Simulation summary

[r2SCAN shifted to the HSE06 gap] PuBO3 (space group P21/m, #11): static refractive index n(0) = 1.89, optical permittivity ε_opt = 3.56, real part of the complex refractive index at 589 nm = 1.93, Δn(λ → ∞) = 0.108, birefringence Δn at 589 nm = 0.119, Abbe coefficient = 25
[r2SCAN+rVV10 shifted to the HSE06 gap] Rb4Ru2OCl10 (space group I4/mmm, #139): static refractive index n(0) = 2.26, optical permittivity ε_opt = 5.09, real part of the complex refractive index at 589 nm = 3.17, Δn(λ → ∞) = 0.990, birefringence Δn at 589 nm = 3.270, photon energy hν at the 1 per micron onset of direct absorption = 1.88 eV
[r2SCAN+U shifted to the HSE06 gap] Fe3OF7 (space group Cc, #9): static refractive index n(0) = 1.62, optical permittivity ε_opt = 2.62, real part of the complex refractive index at 589 nm = 1.65, Δn(λ → ∞) = 0.101, birefringence Δn at 589 nm = 0.114, Abbe coefficient = 23
[r2SCAN+rVV10 shifted to the HSE06 gap] Cs4Ta2S11 (space group Pca21, #29): static refractive index n(0) = 2.19, optical permittivity ε_opt = 4.78, real part of the complex refractive index at 589 nm = 2.32, Δn(λ → ∞) = 0.065, birefringence Δn at 589 nm = 0.084, photon energy hν at the 1 per micron onset of direct absorption = 2.80 eV
[r2SCAN shifted to the HSE06 gap] calcium pyrotantalate (Ca2Ta2O7) (space group C2/m, #12): static refractive index n(0) = 1.79, optical permittivity ε_opt = 3.22, real part of the complex refractive index at 589 nm = 1.82, Δn(λ → ∞) = 0.038, birefringence Δn at 589 nm = 0.040, Abbe coefficient = 43
[r2SCAN+rVV10 shifted to the HSE06 gap] MgInAlSe4 (space group I-4, #82): static refractive index n(0) = 2.35, optical permittivity ε_opt = 5.51, real part of the complex refractive index at 589 nm = 2.49, Δn(λ → ∞) = 0.010, birefringence Δn at 589 nm = 0.020, Abbe coefficient = 11
[r2SCAN+rVV10 shifted to the HSE06 gap] C4H2O3 (space group P212121, #19): static refractive index n(0) = 1.67, optical permittivity ε_opt = 2.80, real part of the complex refractive index at 589 nm = 1.71, Δn(λ → ∞) = 0.313, birefringence Δn at 589 nm = 0.349, Abbe coefficient = 27
[r2SCAN+rVV10 shifted to the HSE06 gap] C12H17NO2S4 (space group P-1, #2): static refractive index n(0) = 1.80, optical permittivity ε_opt = 3.25, real part of the complex refractive index at 589 nm = 1.84, Δn(λ → ∞) = 0.155, birefringence Δn at 589 nm = 0.176, Abbe coefficient = 30
[r2SCAN shifted to the HSE06 gap] RbHoO2 (space group R-3m, #166): static refractive index n(0) = 1.83, optical permittivity ε_opt = 3.34, real part of the complex refractive index at 589 nm = 1.85, Δn(λ → ∞) = 0.060, birefringence Δn at 589 nm = 0.063, Abbe coefficient = 43
[r2SCAN shifted to the HSE06 gap] Cs3Ga4Al5 (space group I-4m2, #119): static refractive index n(0) = 4.43, optical permittivity ε_opt = 19.6, real part of the complex refractive index at 589 nm = 5.12, Δn(λ → ∞) = 0.030, birefringence Δn at 589 nm = 1.916, photon energy hν at the 1 per micron onset of direct absorption = 0.67 eV
[r2SCAN shifted to the HSE06 gap] Sn3(AsO4)F3 (space group R3, #146): static refractive index n(0) = 1.86, optical permittivity ε_opt = 3.47, real part of the complex refractive index at 589 nm = 1.92, Δn(λ → ∞) = 0.015, birefringence Δn at 589 nm = 0.013, Abbe coefficient = 21
[r2SCAN+rVV10 shifted to the HSE06 gap] Tl2CaPaTe4 (space group P2/m, #10): static refractive index n(0) = 3.10, optical permittivity ε_opt = 9.59, real part of the complex refractive index at 589 nm = 2.97, Δn(λ → ∞) = 0.789, birefringence Δn at 589 nm = 0.741, photon energy hν at the 1 per micron onset of direct absorption = 1.14 eV
[r2SCAN shifted to the HSE06 gap+SOC] RbLiZnPo2 (space group I-4m2, #119): static refractive index n(0) = 2.81, optical permittivity ε_opt = 7.91, real part of the complex refractive index at 589 nm = 3.13, Δn(λ → ∞) = 0.020, birefringence Δn at 589 nm = 0.280, photon energy hν at the 1 per micron onset of direct absorption = 0.83 eV
[r2SCAN+rVV10 shifted to the HSE06 gap] BaSrVS4 (space group P21/m, #11): static refractive index n(0) = 2.57, optical permittivity ε_opt = 6.60, real part of the complex refractive index at 589 nm = 2.15, Δn(λ → ∞) = 0.372, birefringence Δn at 589 nm = 0.610, photon energy hν at the 1 per micron onset of direct absorption = 1.45 eV
[r2SCAN shifted to the HSE06 gap] magnesium hexafluorotitanate (MgTiF6) (space group Fm-3m, #225): static refractive index n(0) = 1.47, optical permittivity ε_opt = 2.17, real part of the complex refractive index at 589 nm = 1.49, Abbe coefficient = 48, photon energy hν at the 1 per micron onset of direct absorption = 6.90 eV, theoretical absorption onset energy minus bandgap = 0.04 eV
[r2SCAN+rVV10 shifted to the HSE06 gap] Ba2InAlSe5 (space group Cmc21, #36): static refractive index n(0) = 2.47, optical permittivity ε_opt = 6.08, real part of the complex refractive index at 589 nm = 2.70, Δn(λ → ∞) = 0.072, birefringence Δn at 589 nm = 0.073, photon energy hν at the 1 per micron onset of direct absorption = 2.21 eV
[r2SCAN shifted to the HSE06 gap] magnesium zirconate (MgZrO3) (space group Pnma, #62): static refractive index n(0) = 1.97, optical permittivity ε_opt = 3.90, real part of the complex refractive index at 589 nm = 2.01, Δn(λ → ∞) = 0.038, birefringence Δn at 589 nm = 0.042, Abbe coefficient = 39
[r2SCAN+rVV10 shifted to the HSE06 gap] KAgZnS2 (space group Cmme, #67): static refractive index n(0) = 2.21, optical permittivity ε_opt = 4.87, real part of the complex refractive index at 589 nm = 2.32, Δn(λ → ∞) = 0.107, birefringence Δn at 589 nm = 0.147, photon energy hν at the 1 per micron onset of direct absorption = 3.22 eV
[r2SCAN+U+rVV10 shifted to the HSE06 gap] Rb3Mg2MnCl9 (space group P-3m1, #164): static refractive index n(0) = 1.71, optical permittivity ε_opt = 2.92, real part of the complex refractive index at 589 nm = 1.73, Δn(λ → ∞) = 0.000, birefringence Δn at 589 nm = 0.000, Abbe coefficient = 46
[r2SCAN+rVV10 shifted to the HSE06 gap] platinum(IV) oxide (PtO2) (space group R-3m, #166): static refractive index n(0) = 2.64, optical permittivity ε_opt = 6.95, real part of the complex refractive index at 589 nm = 2.78, Δn(λ → ∞) = 0.631, birefringence Δn at 589 nm = 0.716, Abbe coefficient = 15
[r2SCAN+rVV10 shifted to the HSE06 gap] C7H6ClNO2 (space group P-1): static refractive index n(0) = 1.78, optical permittivity ε_opt = 3.16, real part of the complex refractive index at 589 nm = 1.82, Δn(λ → ∞) = 0.471, birefringence Δn at 589 nm = 0.534, Abbe coefficient = 23
[r2SCAN shifted to the HSE06 gap] Rb2CaSi4O10 (space group P-1, #2): static refractive index n(0) = 1.53, optical permittivity ε_opt = 2.35, real part of the complex refractive index at 589 nm = 1.54, Δn(λ → ∞) = 0.010, birefringence Δn at 589 nm = 0.010, Abbe coefficient = 73
[r2SCAN+rVV10 shifted to the HSE06 gap] BiC3N3H6S6 (space group P-1, #2): static refractive index n(0) = 2.28, optical permittivity ε_opt = 5.20, real part of the complex refractive index at 589 nm = 2.44, Δn(λ → ∞) = 0.306, birefringence Δn at 589 nm = 0.365, Abbe coefficient = 10
[r2SCAN shifted to the HSE06 gap] PbLa3O6 (space group R-3, #148): static refractive index n(0) = 2.06, optical permittivity ε_opt = 4.25, real part of the complex refractive index at 589 nm = 2.13, Δn(λ → ∞) = 0.014, birefringence Δn at 589 nm = 0.022, Abbe coefficient = 21
[r2SCAN+rVV10 shifted to the HSE06 gap] ordered Rb1.5Na0.5AgBi (space group Pm, #6): static refractive index n(0) = 2.93, optical permittivity ε_opt = 8.59, real part of the complex refractive index at 589 nm = 4.23, Δn(λ → ∞) = 0.560, birefringence Δn at 589 nm = 1.440, photon energy hν at the 1 per micron onset of direct absorption = 1.57 eV
[r2SCAN shifted to the HSE06 gap] LiLuW2O8 (space group P2/c, #13): static refractive index n(0) = 2.10, optical permittivity ε_opt = 4.41, real part of the complex refractive index at 589 nm = 2.15, Δn(λ → ∞) = 0.099, birefringence Δn at 589 nm = 0.109, Abbe coefficient = 30
[r2SCAN+rVV10 shifted to the HSE06 gap] Cd(NH3)2Br2 (space group C2/m, #12): static refractive index n(0) = 1.77, optical permittivity ε_opt = 3.12, real part of the complex refractive index at 589 nm = 1.80, Δn(λ → ∞) = 0.077, birefringence Δn at 589 nm = 0.083, Abbe coefficient = 35
[r2SCAN+rVV10 shifted to the HSE06 gap] CuHP2O6 (space group C2/c, #15): static refractive index n(0) = 1.68, optical permittivity ε_opt = 2.81, real part of the complex refractive index at 589 nm = 1.70, Δn(λ → ∞) = 0.035, birefringence Δn at 589 nm = 0.029, Abbe coefficient = 41
[r2SCAN+U shifted to the HSE06 gap] ludwigite Ni5SnO4(BO3)2: static refractive index n(0) = 1.93, optical permittivity ε_opt = 3.74, real part of the complex refractive index at 589 nm = 1.97, Δn(λ → ∞) = 0.043, birefringence Δn at 589 nm = 0.047, Abbe coefficient = 37
[r2SCAN shifted to the HSE06 gap+SOC] LiUO2(AsO4)·4H2O (space group P4/n, #85): static refractive index n(0) = 1.61, optical permittivity ε_opt = 2.59, real part of the complex refractive index at 589 nm = 1.62, Δn(λ → ∞) = 0.088, birefringence Δn at 589 nm = 0.087, Abbe coefficient = 53
[r2SCAN+U shifted to the HSE06 gap] MgCoCr4O8 (space group F-43m, #216): static refractive index n(0) = 2.05, optical permittivity ε_opt = 4.19, real part of the complex refractive index at 589 nm = 2.09, Abbe coefficient = 31, photon energy hν at the 1 per micron onset of direct absorption = 4.59 eV, theoretical absorption onset energy minus bandgap = 0.19 eV
[r2SCAN shifted to the HSE06 gap] Cs2AcPuO6 (space group Fm-3m): static refractive index n(0) = 2.13, optical permittivity ε_opt = 4.54, real part of the complex refractive index at 589 nm = 2.24, Abbe coefficient = 12, photon energy hν at the 1 per micron onset of direct absorption = 3.32 eV, theoretical absorption onset energy minus bandgap = 0.29 eV